Formula & Space group & Method & Remark & Result \\
\hline
UNiIr₂ & P4/mmm & r2SCAN & - & magnetic moment 0.4 μB per formula unit \\
Th2AsN2 & C2/m & r2SCAN & - & total magnetic moment 0.00 μB per formula unit \\
AlHTe & Pmn21 & HSE06 & - & magnetic moment 0.00 μB/formula unit \\
VHf & Pm3̄m & SCAN & not the ground state & net moment 2.85 μB per formula unit \\
LuMn₆Sn₄Ge₂ & P6/mmm & PBE & other calculations of this phase find no net moment & magnetic moment per formula unit 12.14 μB \\
MnSeO4 & Cmcm & PBEsol & not the ground state & total magnetic moment 5.00 μB per formula unit \\
NiMnO₃ & R3c & r2SCAN+U & - & magnetic moment 1.0 μB per formula unit \\
LaZnGa & P63mc & r2SCAN & - & magnetic moment per formula unit 0.00 μB \\
AcS & Fm3̄m & r2SCAN+rVV10 & - & net magnetic moment 0.00 μB per formula unit \\
Ca₃Ni₂₀Ge₆ & Fm3̄m & r2SCAN & the magnetic order is undecided & net magnetic moment per formula unit 0.00 μB \\
Hf₂SbAs & P6₃/mmc & r2SCAN & - & total spin moment per formula unit 0.00 μB \\
Pb₂FeTaO₆ (lead iron tantalate) & P4/mmm & LDA+U & not the ground state & magnetic moment per formula unit 4.99 μB \\
Mg₂Mo₃O₈ & P6₃mc & r2SCAN & - & net moment 0.00 μB per formula unit \\
Co9CuSn2 & P-3m1 & PBEsol & another spin order may be lower & net moment per formula unit 12.34 μB \\
Cs₂Ga₂Te₅ & C2/c & r2SCAN+rVV10 & - & total magnetic moment 0.00 μB/formula unit \\
NaC₂O₂ & P2₁/c & r2SCAN & - & total magnetic moment 0.00 μB/formula unit \\